At the r2SCAN meta-GGA level, monoclinic Rh8Pt2Sn [C2/m, monoclinic] shows a Fermi-level DOS projected onto Rh 4d orbitals (per eV per Rh atom) of 1.39, a Fermi-level DOS projected onto Pt 5d orbitals (per eV per Pt atom) of 1.01, a Fermi-level DOS projected onto Sn 5s orbitals (per eV per Sn atom) of 0.060 and a Fermi-level DOS projected onto Sn 5p orbitals (per eV per Sn atom) of 0.11. At the r2SCAN+rVV10 level, triclinic Cs2RhNp2Se6 [P-1, triclinic] shows a Fermi-level DOS projected onto Rh 4d orbitals (per eV per Rh atom) of 0.10, a Fermi-level DOS projected onto Np 6d orbitals (per eV per Np atom) of 0.065, a Fermi-level DOS projected onto Np 5f orbitals (per eV per Np atom) of 0.84 and a Fermi-level DOS projected onto Se 4p orbitals (per eV per Se atom) of 0.083. According to r2SCAN meta-GGA, orthorhombic AgAu3Si [Amm2, orthorhombic] has a Fermi-level DOS projected onto Ag 4d orbitals (per eV per Ag atom) of 0.035, a Fermi-level DOS projected onto Au 5d orbitals (per eV per Au atom) of 0.096 and a Fermi-level DOS projected onto Si 3p orbitals (per eV per Si atom) of 0.39. At the r2SCAN meta-GGA level, tetragonal VWPt4 [P4/mmm, tetragonal] shows a Fermi-level DOS projected onto V 3d orbitals (per eV per V atom) of 1.26, a Fermi-level DOS projected onto W 5d orbitals (per eV per W atom) of 0.67 and a Fermi-level DOS projected onto Pt 5d orbitals (per eV per Pt atom) of 0.35. According to r2SCAN meta-GGA, VNi2Rh6 [C2/m] has a Fermi-level DOS projected onto V 3d orbitals (per eV per V atom) of 0.72, a Fermi-level DOS projected onto Ni 3d orbitals (per eV per Ni atom) of 1.19 and a Fermi-level DOS projected onto Rh 4d orbitals (per eV per Rh atom) of 1.07. At the r2SCAN meta-GGA level, monoclinic ordered Sc3Hf1.5Zr0.5 [P21/m, monoclinic] shows a Fermi-level DOS projected onto Sc 3d orbitals (per eV per Sc atom) of 0.89, a Fermi-level DOS projected onto Hf 5d orbitals (per eV per Hf atom) of 0.92 and a Fermi-level DOS projected onto Zr 4d orbitals (per eV per Zr atom) of 1.23. At the r2SCAN meta-GGA level, orthorhombic Y3Ru2Sn7 [Cmmm, orthorhombic] shows a Fermi-level DOS projected onto Y 4d orbitals (per eV per Y atom) of 0.64, a Fermi-level DOS projected onto Ru 4d orbitals (per eV per Ru atom) of 0.87, a Fermi-level DOS projected onto Sn 5s orbitals (per eV per Sn atom) of 0.067 and a Fermi-level DOS projected onto Sn 5p orbitals (per eV per Sn atom) of 0.32. At the r2SCAN meta-GGA level, tetragonal Nb2MoRh9 [P4/mmm, tetragonal] shows a Fermi-level DOS projected onto Nb 4d orbitals (per eV per Nb atom) of 0.27, a Fermi-level DOS projected onto Mo 4d orbitals (per eV per Mo atom) of 0.52 and a Fermi-level DOS projected onto Rh 4d orbitals (per eV per Rh atom) of 0.55. At the r2SCAN+rVV10 level, monoclinic NbMoSe5 [P21/m, monoclinic] shows a Fermi-level DOS projected onto Nb 4d orbitals (per eV per Nb atom) of 0.43, a Fermi-level DOS projected onto Mo 4d orbitals (per eV per Mo atom) of 0.33 and a Fermi-level DOS projected onto Se 4p orbitals (per eV per Se atom) of 0.10. At the r2SCAN meta-GGA level, orthorhombic AgAu6Ga [Amm2, orthorhombic] shows a Fermi-level DOS projected onto Ag 4d orbitals (per eV per Ag atom) of 0.053, a Fermi-level DOS projected onto Au 5d orbitals (per eV per Au atom) of 0.084, a Fermi-level DOS projected onto Ga 4s orbitals (per eV per Ga atom) of 0.15 and a Fermi-level DOS projected onto Ga 4p orbitals (per eV per Ga atom) of 0.40. According to r2SCAN meta-GGA, monoclinic Cu5Sn [C2, monoclinic] has a Fermi-level DOS projected onto Cu 3d orbitals (per eV per Cu atom) of 0.090, a Fermi-level DOS projected onto Sn 5s orbitals (per eV per Sn atom) of 0.078 and a Fermi-level DOS projected onto Sn 5p orbitals (per eV per Sn atom) of 0.36. At the r2SCAN meta-GGA level, rhombohedral Ta3C2 [R-3m, rhombohedral] shows a Fermi-level DOS projected onto Ta 5d orbitals (per eV per Ta atom) of 0.32 and a Fermi-level DOS projected onto C 2p orbitals (per eV per C atom) of 0.11. According to r2SCAN meta-GGA, Sr3Ni6Sb4As2 [Immm] has a Fermi-level DOS projected onto Sr 4d orbitals (per eV per Sr atom) of 0.33, a Fermi-level DOS projected onto Ni 3d orbitals (per eV per Ni atom) of 0.66, a Fermi-level DOS projected onto Sb 5s orbitals (per eV per Sb atom) of 0.042, a Fermi-level DOS projected onto Sb 5p orbitals (per eV per Sb atom) of 0.34, a Fermi-level DOS projected onto As 4s orbitals (per eV per As atom) of 0.028 and a Fermi-level DOS projected onto As 4p orbitals (per eV per As atom) of 0.32. At the r2SCAN+U level, tetragonal SrBiMn2O6 [I4mm, tetragonal] shows a Fermi-level DOS projected onto Sr 4d orbitals (per eV per Sr atom) of 0.001, a Fermi-level DOS projected onto Bi 6s orbitals (per eV per Bi atom) of 0.001, a Fermi-level DOS projected onto Bi 6p orbitals (per eV per Bi atom) of 0.004, a Fermi-level DOS projected onto Mn 3d orbitals (per eV per Mn atom) of 0.27 and a Fermi-level DOS projected onto O 2p orbitals (per eV per O atom) of 0.058. At the r2SCAN meta-GGA level, tetragonal LaAuGa3 [I-4m2, tetragonal] shows a Fermi-level DOS projected onto La 5d orbitals (per eV per La atom) of 0.45, a Fermi-level DOS projected onto La 4f orbitals (per eV per La atom) of 0.084, a Fermi-level DOS projected onto Au 5d orbitals (per eV per Au atom) of 0.070, a Fermi-level DOS projected onto Ga 4s orbitals (per eV per Ga atom) of 0.026 and a Fermi-level DOS projected onto Ga 4p orbitals (per eV per Ga atom) of 0.19. At the r2SCAN meta-GGA level, hexagonal AlHf3N2 [P63/mmc, hexagonal] shows a Fermi-level DOS projected onto Al 3p orbitals (per eV per Al atom) of 0.083, a Fermi-level DOS projected onto Hf 5d orbitals (per eV per Hf atom) of 0.47 and a Fermi-level DOS projected onto N 2p orbitals (per eV per N atom) of 0.066.